{"formula": "NbZn2Al3", "sg": "P4/mmm", "xc": "PET-OMAD-S (machine-learned potential)", "softest optical mode frequency at q = 0 (negative if unstable) [cm⁻¹]": 29.07}
{"formula": "LuZnPO", "sg": "R-3m", "xc": "PBEsol", "softest optical mode frequency at q = 0 (negative if unstable) [cm⁻¹]": 79.67}
{"formula": "zircon-type LuVO4", "sg": "I41/amd", "case": "+1% uniaxial strain along [110]", "xc": "r2SCAN", "softest optical mode frequency at q = 0 (negative if unstable) [cm⁻¹]": 98.19, "average electronic part of the relative permittivity": 4.137, "static refractive index n(0) averaged over directions": 2.034}
{"formula": "Ba2MgPd", "sg": "R3m", "xc": "MACE-MPA-0 (machine-learned potential)", "softest optical mode frequency at q = 0 (negative if unstable) [cm⁻¹]": 51.01}
{"formula": "MgZn4Te5", "sg": "I-4m2", "xc": "r2SCAN", "softest optical mode frequency at q = 0 (negative if unstable) [cm⁻¹]": 38.58, "average electronic part of the relative permittivity": 7.161, "static refractive index n(0) averaged over directions": 2.676}
{"formula": "CsPbCO3F", "sg": "P-6m2", "case": "(0001) biaxial strain, ε = +1%", "xc": "r2SCAN", "softest optical mode frequency at q = 0 (negative if unstable) [cm⁻¹]": -80.80}
{"formula": "MgLaZn", "sg": "P-62m", "xc": "PBEsol", "softest optical mode frequency at q = 0 (negative if unstable) [cm⁻¹]": 72.85}
{"formula": "In5P4Sb", "sg": "Imm2", "xc": "PBEsol", "softest optical mode frequency at q = 0 (negative if unstable) [cm⁻¹]": 39.26}
{"formula": "CaCo2Pb2", "sg": "I4/mmm", "xc": "HSE06", "softest optical mode frequency at q = 0 (negative if unstable) [cm⁻¹]": 64.24}
{"formula": "Cs2BiOF5", "sg": "I4mm", "xc": "PBEsol", "softest optical mode frequency at q = 0 (negative if unstable) [cm⁻¹]": 20.13, "average electronic part of the relative permittivity": 2.330, "static refractive index n(0) averaged over directions": 1.526, "Δn (n_e − n_o)": 0.031}
{"formula": "CsLi2RhCl6", "sg": "R-3", "case": "P = 6 GPa", "xc": "PBEsol", "softest optical mode frequency at q = 0 (negative if unstable) [cm⁻¹]": 54.00}
{"formula": "CsRbLi4BiSb", "sg": "Pmm2", "xc": "PBEsol", "softest optical mode frequency at q = 0 (negative if unstable) [cm⁻¹]": 36.68}
{"formula": "Zn5In2O8", "sg": "I-4m2", "xc": "SevenNet-0 (machine-learned potential)", "softest optical mode frequency at q = 0 (negative if unstable) [cm⁻¹]": 42.27}
{"formula": "CsK2TlCl4", "sg": "P2/m", "case": "(001) biaxial strain, ε_∥ = +2.4%, ε_⊥ = 0", "xc": "r2SCAN", "softest optical mode frequency at q = 0 (negative if unstable) [cm⁻¹]": 25.33, "average electronic part of the relative permittivity": 2.565, "static refractive index n(0) averaged over directions": 1.602}
{"formula": "B4P2AsSb", "sg": "Amm2", "case": "P = 2.5 GPa", "xc": "r2SCAN", "softest optical mode frequency at q = 0 (negative if unstable) [cm⁻¹]": 119.7, "mean κ_lat (T = 300 K) [W/(m·K)]": 206.7, "directionally averaged lattice thermal conductivity at room temperature without isotope scattering [W/(m·K)]": 244.2}
{"formula": "Ga2Al2N3P", "sg": "Cm", "xc": "MACE-MPA-0 (machine-learned potential)", "softest optical mode frequency at q = 0 (negative if unstable) [cm⁻¹]": 127.1}
{"formula": "ScAgZn6", "sg": "P4/mmm", "xc": "SevenNet-0 (machine-learned potential)", "remark": "doubtful: it relaxed to a cell whose proportions differ from the given one's by over 8%", "softest optical mode frequency at q = 0 (negative if unstable) [cm⁻¹]": 39.10}
{"formula": "PtRh2Cd", "sg": "Cmmm", "case": "cell parameters taken from PtRh2Zn", "xc": "HSE06", "softest optical mode frequency at q = 0 (negative if unstable) [cm⁻¹]": 80.77}
{"formula": "GaAl3N3Sb", "sg": "P3m1", "xc": "r2SCAN+rVV10", "softest optical mode frequency at q = 0 (negative if unstable) [cm⁻¹]": 37.96}
{"formula": "Hf2Ru", "sg": "P-3m1", "xc": "HSE06", "softest optical mode frequency at q = 0 (negative if unstable) [cm⁻¹]": 77.19}
{"formula": "ZrRuAl", "sg": "Cmcm", "xc": "MACE-MPA-0 (machine-learned potential)", "softest optical mode frequency at q = 0 (negative if unstable) [cm⁻¹]": 105.0}
{"formula": "ZrHfGe2O8", "sg": "Immm", "case": "P = 5 GPa", "xc": "SG4", "softest optical mode frequency at q = 0 (negative if unstable) [cm⁻¹]": -66.40}
{"formula": "MgMnCr4Se8", "sg": "F-43m", "xc": "MACE-MPA-0 (machine-learned potential)", "softest optical mode frequency at q = 0 (negative if unstable) [cm⁻¹]": 80.55}
{"formula": "Zr2PdGa", "sg": "P4/mmm", "xc": "SevenNet-l3i5 (machine-learned potential)", "remark": "doubtful: it relaxed to a cell whose proportions differ from the given one's by over 8%", "softest optical mode frequency at q = 0 (negative if unstable) [cm⁻¹]": 66.58}